Calculated properties

rhombohedral Ca2AsI in R-3m was studied in DFT (PBEsol), where its calculated min. direct gap equals 1.682 eV. Within DFT (r2SCAN), monoclinic NaScGe2O6 in C2/c is found to have a frequency of the highest polar LO mode of 936 cm-1. Within hybrid DFT (HSE06), monoclinic CuCd2F8 in C2/m is found to have a calculated smallest direct gap of 0.97 eV. Within DFT (r2SCAN), orthorhombic Ni5Zn2 in Cccm is found to have a Drude plasma energy ħΩ_p of 3.48 eV, a r.m.s. Fermi speed of 2.49 ×10⁵ m/s, a figure of merit ρ_0λ of 13.2 ×10⁻¹⁶ Ω m², a min. plasma freq. of 3.27 eV, a max. plasma freq. of 3.63 eV and a figure of merit ρλ along the optimal transport axis of 11.6 ×10⁻¹⁶ Ω m². BaBiO2Cl in Cmcm was studied in r2SCAN with spin–orbit coupling, where its spin splitting of the valence band equals 0.00 meV, its spin-splitting parameter α of the valence band equals 0.00 eV Å, its conduction-band spin splitting Δ_c equals 0.00 meV and its CB spin-splitting coefficient α equals 0.00 eV Å. Within DFT (r2SCAN), tetragonal Sr2LaPd4Sn3 in P-4m2 is found to have a Sr 4d partial density of states at the Fermi level per eV per Sr atom of 0.42, a La 5d partial density of states at the Fermi level per eV per La atom of 0.65, a La 4f partial density of states at the Fermi level per eV per La atom of 0.063, a Pd 4d partial density of states at the Fermi level per eV per Pd atom of 0.22, a Sn 5s partial density of states at the Fermi level per eV per Sn atom of 0.041 and a Sn 5p partial density of states at the Fermi level per eV per Sn atom of 0.59. MgSb2O6 in C2/m was studied in DFT-LDA, where its m_e* equals 0.24 m_e. rhombohedral Au2SiBi in R-3m was studied in DFT (r2SCAN), where its absorption cross section per unit volume of a small sphere in water from 400 to 700 nm equals 8.1 μm²/μm³ and its absorption cross section per unit volume of a small sphere in water from 700 to 1350 nm equals 2.3 μm²/μm³. triclinic Ca2Fe3O8(-111) in P-1 (O termination above O and O, from the bulk band edges) was studied in r2SCAN+U, where its conduction band minimum below the vacuum level equals 5.57 eV. orthorhombic SrPdIn in Pbcm was studied in DFT (r2SCAN), where its average Bader charge of Sr equals 1.32 e, its average Bader charge of Pd equals -1.17 e and its average Bader charge of In equals -0.15 e. Tl4Pm3BiS8 in R-3m was studied in r2SCAN+rVV10 shifted to the HSE06 gap (remark: 4f levels left out), where its calculated excess of the optical onset over the energy gap equals 0.86 eV, its direct-transition absorption onset at α = 10 × 10⁴ cm⁻¹ equals 2.97 eV, its absorption coefficient at 589 nm from direct transitions equals 0.00 per μm and its theoretical maximum power conversion efficiency of a 0.5 μm thick solar cell from direct absorption equals 7.6 %. Within hybrid DFT (HSE06), L21 MnCo2Al (+1.6% (001) biaxial strain) (remark: doubtful) is found to have a min. optical phonon freq. at Γ (imag. as negative) of 171.8 cm-1. Within r2SCAN+rVV10 with HSE06 band edges, Sb substituting for Sn (Sb_Sn) in orthorhombic BaSnS3 in Pnma (at the allowed chemical potentials that minimize its formation energy) is found to have a defect formation energy ΔH_D,q (q = +1, E_F = E_V) of -0.56 eV. orthorhombic Pd8In2Se in Immm was studied in DFT (r2SCAN), where its average Bader charge of Pd equals -0.19 e, its average Bader charge of In equals 0.82 e and its average Bader charge of Se equals -0.12 e. trigonal BaFeCd2H8 in P-3m1 was studied in DFT (r2SCAN), where its conduction-band density-of-states effective mass equals 1.6 m_e, its conduction-band effective DOS at 300 K equals 5.3e+19 cm^-3, its CB1–CB2 separation equals 1.02 eV, its hole effective mass m_p* equals 6.8 m_e, its density of states effective mass of holes equals 21 m_e and its valence-band effective DOS at 300 K equals 2.4e+21 cm^-3. hexagonal CoAl5 in P-62m was studied in SevenNet-0 (machine-learned potential), where its min. optical phonon freq. at Γ (imag. as negative) equals 132.2 cm-1. monoclinic Ba2(PO4)I in P2_1/c was studied in r2SCAN shifted to the HSE06 gap, where its static index of refraction (electronic only) equals 1.76, its ε_∞ equals 3.11, its refractive index at a wavelength of 589 nm equals 1.79, its Δn (long-wavelength limit) equals 0.027, its birefringence (λ = 589 nm) equals 0.030 and its V_d equals 37. rhombohedral Ag2TeF6 in R-3 was studied in HSE06+D3(BJ), where its V/N equals 15.7 Å3/atom. Within HSE06 with independent particles, NaNiF5 in P212121 (wavelength: 193) is found to have an absorption coefficient α at λ = 193 nm from the HSE06 band structure of 66.24 per μm, an independent-particle optical dielectric constant from the HSE06 band structure of 3.04 and an Abbe number from the HSE06 band structure of 12.6. Within LDA+SOC, cubic BaSr3O4 in Pm-3m is found to have a min. optical phonon freq. at Γ (imag. as negative) of 68.85 cm-1. monoclinic Y2Cu2Te3S in Cm was studied in BLYP, where its enthalpy of mixing ΔH_mix from the P3m1 end members YCuS2 and YCuTe2 equals 46.06 meV/atom. Within DFT (r2SCAN), Co6Ir in R-3m is found to have a mass per unit volume of 11.18 g cm⁻³, a cohesive energy of 5.06 eV/atom and a density of states at the Fermi energy of 0.70 per eV per atom. double perovskite La2MnTiO6 (for T = 300 K) was studied in r2SCAN+U, where its frequency at 50% cumulative lattice thermal conductivity for 100 nm grains equals 64 cm-1 and its frequency at 90% cumulative lattice thermal conductivity for 100 nm grains equals 219 cm-1. O vacancy in Sr2In2O5 in C2/m (site 2a at 0 0 0, in the growth that favours it most) was studied in r2SCAN with HSE06 band edges, where its defect formation energy ΔH_D,q (q = +2, E_F = E_V) equals -4.00 eV.